Formula & Space group & Theory & Volume of the unit cell [Å³] & Number of formula units Z & Volume per atom [Å³] \\
\hline
magnesium zinc oxide Mg$_{4}$ZnO$_{5}$ & Cmmm & r²SCAN & 373.6 & 4 & 9.340 \\